Calculated properties

orthorhombic ReNiRu2 [Cmcm] by r²SCAN => density 14.27 g/cm³, energy above competing phases 69 meV/atom, cohesive energy 6.20 eV/atom, states at Fermi level 0.92 per eV per atom
monoclinic AuSbTe [C2/c] by r²SCAN+rVV10 => density 9.09 g/cm³, energy above competing phases -38 meV/atom, cohesive energy 3.16 eV/atom
tetragonal HfTi2N3 [I4/mmm] by PET-OMAD-S (machine-learned potential) => lowest optical phonon at the zone centre (negative if imaginary) 154.4 cm⁻¹
trigonal B2AlP2Sb [P3m1] by LDA => lowest optical phonon at the zone centre (negative if imaginary) 93.98 cm⁻¹
trigonal Li2PbZn3Cl12 [P-31m] by rev-vdW-DF2 => formation energy -1.29 eV/atom
KOs2O6 [P-1] by r²SCAN, for the best-conducting or the mean polarisation => energy of the lowest plasmon for the best-conducting or the mean polarisation 2.34 eV
orthorhombic AgAsSe [Pnma] by r²SCAN+rVV10 => density 5.77 g/cm³, energy above competing phases 46 meV/atom, cohesive energy 3.04 eV/atom, states at Fermi level 0.08 per eV per atom
cubic LaCl3 [Fm-3m] by PET-OMat-S (machine-learned potential) => volume 22.6 Å³/atom